We ran DFT-r2SCAN on the yttrium scandium oxide Y3ScO6 (space group R-3) and found that its strongest infrared line is 336 cm-1, its strongest infrared line's intensity is 2004 km/mol, its total infrared intensity is 9068 km/mol and its highest polar longitudinal frequency is 652 cm-1.
When InNaSi2O6 (space group C2/c) is calculated with DFT-r2SCAN, the strongest infrared line is 935 cm-1, the strongest infrared line's intensity is 1272 km/mol, the total infrared intensity is 6914 km/mol and the highest polar longitudinal frequency is 1152 cm-1.